First-principles data

Within r2SCAN, orthorhombic Ga3RhY4 [Pmm2, no. 25] (remark: the magnetic order is undecided) is found to have a net moment of 0.77 μB/formula unit.
Within r²SCANh, tetragonal MoMgSr2O6 is found to have a magnetic moment of 0.00 μB/formula unit.
Within r2SCAN, GaV3O9 [C2/c] is found to have a total spin moment of 0.00 μB per formula unit.
orthorhombic VAg3Ca2O6 [Fddd, no. 70] was studied in r2SCAN, where its net moment per formula unit equals 0.00 μB.
rhombohedral SnScS3 [R-3, no. 148] was studied in r²SCAN+rVV10, where its net magnetic moment equals 0.00 μB/formula unit.
Within PBE, naumannite (Ag2Se) is found to have a total magnetic moment of 0.00 μB/formula unit.
FeSb3 skutterudite was studied in PBEsol (remark: other calculations of this phase find no net moment), where its magnetic moment per formula unit equals 0.97 μB.
Within r²SCAN+rVV10, tetragonal HgSe [P4_2/n, no. 86] is found to have a total spin moment of 0.00 μB/formula unit.
tetragonal UAsTe [P4/nmm, no. 129] was studied in PBEsol, where its net magnetic moment equals 2.24 μB/formula unit.
Within r²SCAN+rVV10, monoclinic PdNiBa4 [C2/c, no. 15] is found to have a total spin moment per formula unit of 0.37 μB.
Bi2Ni9S8 [P4/mmm] was studied in r²SCAN+rVV10 (remark: the magnetic order is undecided), where its magnetic moment per formula unit equals 0.00 μB.
monoclinic InScBa3N4 [P2_1/m, no. 11] was studied in r²SCAN+rVV10, where its magnetic moment per formula unit equals 0.00 μB.